Calculations on electrons in PdB2O4 in I-42d with r2SCAN + SOC (remark: The undoped crystal's own electrons and holes change the coefficient by 10 μV/K or more up to 10¹⁸ per cm³ at 900 K, and the second set's often at heavier doping and lower temperature too. Those values hang on the gap, and on giving electrons and holes the same relaxation time. r2SCAN usually makes a gap too narrow. HSE06 gives these bands a gap of 2.92 eV) yield a thermopower S with 1e+18 carriers/cm³ at 600 K of -640 μV K⁻¹, a thermopower S with 1e+19 carriers/cm³ at 600 K of -443 μV K⁻¹, a thermopower S with 1e+20 carriers/cm³ at 600 K of -250 μV K⁻¹ and a thermopower S with 1e+21 carriers/cm³ at 600 K of -86 μV K⁻¹.